Computed values

crystal & space group & method & remark & total magnetic moment [μB per formula unit] \\
\hline
SrPb3S4 & P4/mmm & r2SCAN+rVV10 & - & 0.00 \\
Mg3MnSe2Te2 & R3m & DFT-HSE06 & not the ground state & 5.00 \\